| Crystal | Space group | Theory | Highest polar longitudinal frequency [cm-1] |
|---|---|---|---|
| BaAg2GeSe2S2 | C2 | r2SCAN and r2SCAN+rVV10 | 405 |
| nchwaningite (Mn2SiO3(OH)2·H2O) | - | r2SCAN+U+rVV10 and HSE06 | 3720 |
| Cs2VF6 | Immm | r2SCAN+U and HSE06 | 660 |
| ordered Ge0.5Si0.5As0.5P0.5 | P3m1 | r2SCAN and r2SCAN+rVV10 | 473 |
| La2Cu2O5 | Pbam | PBEsol+U | 645 |
| hilgardite-1A (Ca2B5O9Cl·H2O) | P1 | r2SCAN meta-GGA | 3652 |
| CaAl2Se2S2 | Cccm | r2SCAN meta-GGA | 487 |
| C10H16CdN2O4S4 | P-1 | r2SCAN and r2SCAN+rVV10 | 3139 |